DFT results

We ran r2SCAN+rVV10 with HSE06 band edges on the Au (111)/A-type sesquioxide-type La2O3 (0001) interface and found that its electron barrier is 3.07 eV. We ran r2SCAN+rVV10 on CuMnTe3 in #2 and found that its energy of formation is -0.2 eV/atom.